Ag8SF6 [R-3] by HSE06 → complexity factor of the holes in HSE06 2.9, hole mass in HSE06, in the lightest direction 1.58 mₑ, hole mass in HSE06, in the heaviest direction 1.69 mₑ, least vertical distance from the holes' band to the next, near its edge, in HSE06 0.32 eV, assured complexity factor of the holes in HSE06 2.9, assured density-of-states mass of the holes in HSE06 3.39 mₑ
AgCuCdSiTe4 [I-4] by HSE06 → complexity factor of the holes in HSE06 1.3, hole mass in HSE06, in the lightest direction 0.41 mₑ, hole mass in HSE06, in the heaviest direction 0.49 mₑ, least vertical distance from the holes' band to the next, near its edge, in HSE06 0.02 eV, assured complexity factor of the holes in HSE06 1.3, assured density-of-states mass of the holes in HSE06 0.56 mₑ